First-principles data

[HSE06+SOC] magnesium iodate (space group P2₁), n-type carriers: Seebeck coefficient α for a doping density of 1e+18/cm³ at 900 K = -751 μV/K, Seebeck coefficient α for a doping density of 1e+19/cm³ at 900 K = -552 μV/K, Seebeck coefficient α for a doping density of 1e+20/cm³ at 900 K = -354 μV/K, Seebeck coefficient α for a doping density of 1e+21/cm³ at 900 K = -161 μV/K
[r2SCAN+SOC] BaAg2SiSeS3 (space group P1), electrons: Seebeck coefficient α for a doping density of 1e+18/cm³ at 900 K = -494 μV/K, Seebeck coefficient α for a doping density of 1e+19/cm³ at 900 K = -301 μV/K, Seebeck coefficient α for a doping density of 1e+20/cm³ at 900 K = -143 μV/K
[HSE06+SOC] scandium sulphate (space group R-3c), mobile holes (h⁺): Seebeck coefficient α for a doping density of 1e+18/cm³ at 900 K = 806 μV/K, Seebeck coefficient α for a doping density of 1e+19/cm³ at 900 K = 607 μV/K, Seebeck coefficient α for a doping density of 1e+20/cm³ at 900 K = 410 μV/K, Seebeck coefficient α for a doping density of 1e+21/cm³ at 900 K = 219 μV/K
[HSE06+SOC] ordered GeSe₀.₈S₀.₂ (space group C2/m), n-type carriers: Seebeck coefficient α for a doping density of 1e+18/cm³ at 900 K = 48 μV/K, Seebeck coefficient α for a doping density of 1e+19/cm³ at 900 K = -90 μV/K, Seebeck coefficient α for a doping density of 1e+20/cm³ at 900 K = -210 μV/K, Seebeck coefficient α for a doping density of 1e+21/cm³ at 900 K = -104 μV/K
[r2SCAN+SOC] lithium tellurate (space group P4₁22), n-type carriers: Seebeck coefficient α for a doping density of 1e+18/cm³ at 900 K = -580 μV/K, Seebeck coefficient α for a doping density of 1e+19/cm³ at 900 K = -383 μV/K, Seebeck coefficient α for a doping density of 1e+20/cm³ at 900 K = -195 μV/K, Seebeck coefficient α for a doping density of 1e+21/cm³ at 900 K = -58 μV/K
[r2SCAN+SOC] AlSiCN (space group P3m1), mobile holes (h⁺): Seebeck coefficient α for a doping density of 1e+18/cm³ at 900 K = 742 μV/K, Seebeck coefficient α for a doping density of 1e+19/cm³ at 900 K = 544 μV/K, Seebeck coefficient α for a doping density of 1e+20/cm³ at 900 K = 346 μV/K, Seebeck coefficient α for a doping density of 1e+21/cm³ at 900 K = 158 μV/K
[r2SCAN+SOC] Sr₆CaZr(BO₃)₆ (space group R-3), n-type carriers (remark: The electrons are so heavy that they may hop rather than move in bands, which the calculation assumes): Seebeck coefficient α for a doping density of 1e+18/cm³ at 900 K = -793 μV/K, Seebeck coefficient α for a doping density of 1e+19/cm³ at 900 K = -594 μV/K, Seebeck coefficient α for a doping density of 1e+20/cm³ at 900 K = -396 μV/K, Seebeck coefficient α for a doping density of 1e+21/cm³ at 900 K = -194 μV/K
[r2SCAN+SOC] Ag₂GeTeO₆ (space group R3), mobile holes (h⁺) (remark: The undoped crystal's own electrons and holes change the coefficient by 10 μV/K or more up to 10¹⁸ per cm³ at 600 K and up to 10¹⁹ at 900 K, and the second set's often at heavier doping and lower temperature too. Those values, of which some even have their sign reversed, hang on the gap, and on giving electrons and holes the same relaxation time. r2SCAN usually makes a gap too narrow. HSE06 gives these bands a gap of 1.97 eV): Seebeck coefficient α for a doping density of 1e+18/cm³ at 900 K = -270 μV/K, Seebeck coefficient α for a doping density of 1e+19/cm³ at 900 K = 439 μV/K, Seebeck coefficient α for a doping density of 1e+20/cm³ at 900 K = 440 μV/K, Seebeck coefficient α for a doping density of 1e+21/cm³ at 900 K = 243 μV/K
[r2SCAN+SOC] Yb3PbO (space group Pm-3m), electrons (remark: The undoped crystal's own electrons and holes change the coefficient by 10 μV/K or more up to 10²¹ per cm³ at 300 K, up to 10²¹ at 600 K and up to 10²¹ at 900 K, and the second set's often at heavier doping and lower temperature too. Those values hang on the overlap, and on giving electrons and holes the same relaxation time. r2SCAN can close a real gap): Seebeck coefficient α for a doping density of 1e+18/cm³ at 900 K = -98 μV/K, Seebeck coefficient α for a doping density of 1e+19/cm³ at 900 K = -98 μV/K, Seebeck coefficient α for a doping density of 1e+20/cm³ at 900 K = -98 μV/K, Seebeck coefficient α for a doping density of 1e+21/cm³ at 900 K = -94 μV/K
[r2SCAN+SOC] Ba₃YIrO₆ (space group R-3c), n-type carriers: Seebeck coefficient α for a doping density of 1e+18/cm³ at 900 K = -761 μV/K, Seebeck coefficient α for a doping density of 1e+19/cm³ at 900 K = -563 μV/K, Seebeck coefficient α for a doping density of 1e+20/cm³ at 900 K = -365 μV/K, Seebeck coefficient α for a doping density of 1e+21/cm³ at 900 K = -173 μV/K
[r2SCAN+SOC] Ca₃TeSe₂ (space group P-3m1), mobile holes (h⁺): Seebeck coefficient α for a doping density of 1e+18/cm³ at 900 K = 581 μV/K, Seebeck coefficient α for a doping density of 1e+19/cm³ at 900 K = 384 μV/K, Seebeck coefficient α for a doping density of 1e+20/cm³ at 900 K = 199 μV/K, Seebeck coefficient α for a doping density of 1e+21/cm³ at 900 K = 78 μV/K
[HSE06+SOC] YZnInSe₃ (space group Cmcm), mobile holes (h⁺): Seebeck coefficient α for a doping density of 1e+18/cm³ at 900 K = 630 μV/K, Seebeck coefficient α for a doping density of 1e+19/cm³ at 900 K = 432 μV/K, Seebeck coefficient α for a doping density of 1e+20/cm³ at 900 K = 238 μV/K, Seebeck coefficient α for a doping density of 1e+21/cm³ at 900 K = 78 μV/K
[HSE06+SOC] zinc oxysulphate (space group P2₁/m), n-type carriers: Seebeck coefficient α for a doping density of 1e+18/cm³ at 900 K = -536 μV/K, Seebeck coefficient α for a doping density of 1e+19/cm³ at 900 K = -340 μV/K, Seebeck coefficient α for a doping density of 1e+20/cm³ at 900 K = -157 μV/K
[r2SCAN+SOC] rock-salt terbium monoarsenide, mobile holes (h⁺) (remark: The undoped crystal's own electrons and holes change the coefficient by 10 μV/K or more up to 10²⁰ per cm³ at 300 K, up to 10²¹ at 600 K and up to 10²¹ at 900 K, and the second set's often at heavier doping and lower temperature too. Those values, of which some even have their sign reversed, hang on the overlap, and on giving electrons and holes the same relaxation time. r2SCAN can close a real gap. In the DFT code and without spin-orbit coupling, HSE06 gives these bands no gap): Seebeck coefficient α for a doping density of 1e+18/cm³ at 900 K = -18 μV/K, Seebeck coefficient α for a doping density of 1e+19/cm³ at 900 K = -18 μV/K, Seebeck coefficient α for a doping density of 1e+20/cm³ at 900 K = -14 μV/K, Seebeck coefficient α for a doping density of 1e+21/cm³ at 900 K = 31 μV/K
[HSE06+SOC] Sr₃SiO (space group Imma), mobile holes (h⁺): Seebeck coefficient α for a doping density of 1e+18/cm³ at 900 K = 224 μV/K, Seebeck coefficient α for a doping density of 1e+19/cm³ at 900 K = 370 μV/K, Seebeck coefficient α for a doping density of 1e+20/cm³ at 900 K = 201 μV/K, Seebeck coefficient α for a doping density of 1e+21/cm³ at 900 K = 74 μV/K
[r2SCAN+SOC] SbO(AsO₄) (space group C2/c), n-type carriers: Seebeck coefficient α for a doping density of 1e+18/cm³ at 900 K = -532 μV/K, Seebeck coefficient α for a doping density of 1e+19/cm³ at 900 K = -336 μV/K, Seebeck coefficient α for a doping density of 1e+20/cm³ at 900 K = -155 μV/K